Calculated properties

Crystal, Symmetry, Method, Absorption of a small sphere in water (400 to 700 nm) [μm²/μm³], Absorption of a small sphere in water (700 to 1350 nm) [μm²/μm³]
Ba2La4As3O2, I4/mmm, r2SCAN+rVV10, 9.9, 13
Ca2Cu4GeSi3, P-4m2, DFT-r2SCAN, 25, 5.3
Y2Cu3Si, Pmm2, DFT-r2SCAN, 31, 5.5
Sr2Ag3Ge, Pmm2, DFT-r2SCAN, 25, 12